formula  symmetry  method  magnetic moment [μB per formula unit]
MgVBO4  Cmcm  r²SCAN+U  0.00